Simulation summary

1. PdSbTe (space group P213): r2SCAN+rVV10 unit cell volume (12 atoms) 285.4 Å³
2. MgCdS₂ (space group I4̄2d): r2SCAN unit cell volume 383.2 Å³, number of formula units Z 4, volume per atom 23.95 Å³